silver aluminum bismuth telluride (AgAl3Bi2Te2) (space group P-4m2, tetragonal) / r2SCAN (remark: without LO-TO splitting) / highest zone-center phonon 328 cm-1
La-Cu-Al compound LaCu6Al5 (space group Fddd, orthorhombic) / r2SCAN / plasma frequency 3.57 eV / rms Fermi velocity 6.04 ×10⁵ m/s / resistivity times mean free path 24.4 ×10⁻¹⁶ Ω m² / lowest plasma frequency 3.23 eV / highest plasma frequency 3.93 eV / resistivity times mean free path along best axis 19.7 ×10⁻¹⁶ Ω m²